ordered InCl0.6I0.4 (C2/m)
functional: GGA-PBEsol
remark: doubtful: it relaxed to a cell whose proportions differ from the given one's by over 8%
unit-cell volume: 664.8 Å³
number of atoms in the cell: 20

ordered BaCoSi0.75Ge0.25 (I4mm)
functional: SevenNet-l3i5 (machine-learned potential)
remark: doubtful: it relaxed to a cell whose proportions differ from the given one's by over 8%
unit-cell volume: 593.9 Å³
number of atoms in the cell: 24
volume per atom: 24.75 Å³

Zn2Ni3SbO8 (R-3m)
functional: r²SCAN
unit-cell volume (hexagonal axes, Z = 3): 447.7 Å³

CoPtPd5 (R3m)
functional: MACE-MPA-0 (machine-learned potential)
unit-cell volume (hexagonal axes): 313.5 Å³
number of atoms in the cell: 21